Simulation summary

Ni₃Pt₄Ga₂ (space group C2/m)
functional: r2SCAN with spin–orbit coupling
magnetic anisotropy energy density: 1.47 MJ/m³
E_MCA: 0.37 meV per magnetic atom
anisotropy field: 18 T
magnetic hardness parameter κ: 6.75
μ₀M_spin: 0.20 T

BaCa(SO₄)₂ (space group P3̄m1), n-type conduction
functional: r2SCAN with spin–orbit coupling
Seebeck coefficient α for a doping density of 1e+18/cm³ at 900 K: -587 μV/K
Seebeck coefficient α for a doping density of 1e+19/cm³ at 900 K: -389 μV/K
Seebeck coefficient α for a doping density of 1e+20/cm³ at 900 K: -200 μV/K
Seebeck coefficient α for a doping density of 1e+21/cm³ at 900 K: -58 μV/K

TaTeSe (space group P2₁/m)
functional: r2SCAN+rVV10
imaginary part of the dielectric constant due to interband transitions at 0.5 eV: 45
imaginary part of the dielectric constant due to interband transitions at 0.75 eV: 17
imaginary part of the dielectric constant due to interband transitions at 1 eV: 17
imaginary part of the dielectric constant due to interband transitions at 1.25 eV: 13
imaginary part of the dielectric constant due to interband transitions at 1.5 eV: 6.8
imaginary part of the dielectric constant due to interband transitions at 2 eV: 4.8

6H-SiC (space group P63mc)
functional: r2SCAN meta-GGA
minimum optical phonon frequency ω_min at the Γ point (imaginary modes negative): 147.4 1/cm
lattice thermal conductivity (κ_xx + κ_yy + κ_zz)/3 at room temperature: 356.5 W/m-K
phonon thermal conductivity perpendicular to the c-axis at room temperature: 404.1 W/m-K
c-axis component of the lattice thermal conductivity tensor at room temperature: 261.3 W/m-K
isotopically pure lattice thermal conductivity κ_pure at room temperature, averaged over x, y and z: 402.4 W/m-K
lab value: thermal conductivity = 4.9 W/(cm K) (6H, 298 K), thermal conductivity = 4.9 W/(cm K) (6H, in the basal plane, 298 K), thermal conductivity = 273 W/(m K) (6H, single crystal, along c, 300 K, semi-insulating)

Sr₆MgRu₂O₁₂ (space group C2/m)
functional: r2SCAN shifted to the HSE06 gap
RI (λ = 589 nm, ⊥ ab plane): 2.30
RI at 589 nm (along b): 2.55
refractive index n_a at 589 nm: 2.58

GeSe (space group R3̄m)
functional: HSE06 hybrid DFT
calculated VBM–CBM gap: 0.3 eV
lab value: GeSe (orthorhombic, Pnma): band gap = 1.16 eV

Ba₃Ag₈In₃ (space group C2/m)
functional: r2SCAN meta-GGA
elastic constant C44: 24.4 GPa
elastic constant C55: 14.5 GPa
elastic constant C66: 16.5 GPa
elastic constant C15: -3.0 GPa
elastic constant C25: 2.0 GPa
elastic constant C35: -2.8 GPa

NaV₂O₅ (space group Pmn2₁)
functional: r2SCAN+U
shear modulus: 37.4 GPa
tensile modulus: 92.1 GPa
negative ratio of transverse to axial strain: 0.23
ρ: 3.48 g cm⁻³
bulk modulus −V(∂P/∂V): 37.0 GPa
universal anisotropy index A^U: 2.8
lab value: density = 3.42 g/cm³ (α', directly measured density)

K2NiAs2 (space group Cmcm)
functional: r2SCAN+rVV10
B/G: 1.76
speed of longitudinal sound waves: 3.56 km/s
transverse speed of sound: 2.02 km/s
mean acoustic wave velocity: 2.25 km/s
T_Debye: 227 K
minimum lattice thermal conductivity: 0.49 W/m-K

AlSiAsSe (space group P3m1), at 300 kelvin
functional: r2SCAN+rVV10
median group velocity v_g of the heat carriers in the direction of maximum thermal conductivity: 2.3 km/s
median heat-carrier lifetime in the most thermally conductive direction: 41 ps

FePd₂Au (space group I4/mmm)
functional: r2SCAN meta-GGA
mass of S taken up in step 1 relative to initial sample mass: 3.3 %

Ca3W2N6 (space group I4/mmm), electrons
functional: HSE06 with spin–orbit coupling
Seebeck coefficient α for a doping density of 1e+18/cm³ at room temperature: -2 μV/K
Seebeck coefficient α for a doping density of 1e+19/cm³ at room temperature: -2 μV/K

BiB2O4F (space group P32), O on F's site
functional: HSE06 hybrid DFT
ε(0/1-) − E_v: 1.74 eV
E_c − ε(0/1-): 4.21 eV

SnSiF₆ (space group C2/c)
functional: r2SCAN meta-GGA
mean atomic volume: 13 A^3/atom

VFe₃Ir₁₂ (space group P4/mmm)
functional: r2SCAN meta-GGA
vanadium 3d density of states at the Fermi energy per eV per vanadium atom: 0.83
iron 3d density of states at the Fermi energy per eV per iron atom: 0.55
iridium 5d density of states at the Fermi energy per eV per iridium atom: 0.78

2H-WSe₂
functional: r2SCAN+D4
ρ: 9.09 g cm⁻³
E_hull (compound itself excluded from the hull): -617 meV per atom
lab value: density = 9 g/cm³ (hexagonal)